Computed values

LaZn13 (Fm-3c) | r²SCAN | principal component of the electric field gradient at the lanthanum site: 0.00 ×10²¹ V/m²